Computed values

According to r²SCAN with HSE06 band edges, largely disordered Al3Lu/a-HfO2, with 4.5 interfacial O atoms per nm² (remark: a learned potential made the glass; doubtful) has a φ_Bp of 4.543 eV.